Crystal  Symmetry  Case  Theory  Result
gamma-TiAl  -  P = 8 GPa  r²SCAN  volume 15.1 A^3/atom
rhombohedral Fe1 Mg2 O6 Sn1  R3, rhombohedral  -  r2SCAN+U  formation energy from the elements -2.18 eV per atom
monoclinic B1 F6 Tl1  P2$_1$/c, monoclinic  -  HSE  theoretical E$_{gap}$ 3.89 eV
trigonal Hf1 I6 Li2  P$\bar{3}$1m, trigonal  -  r2SCAN+rVV10  dn_avg/dP 50.46 10⁻³ per GPa; max. stress optical coefficient (SOC) 15.41 per TPa; maximum acousto-optic figure of merit M$_2$ for longitudinal waves 67.09 10⁻¹⁵ s³/kg; maximum n⁷p²/(ρv) for Brillouin scattering 1149 10⁻⁹ m² s/kg